DFT results

SnV3O8 (Cm, No. 8) by HSE06 → size of the largest magnetic moment inside any vanadium atomic sphere 0.87 μB